DFT results

- Zn3Al2Sb2Te3 (space group #1): r2SCAN+rVV10 magnetic moment 0.00 μB/formula unit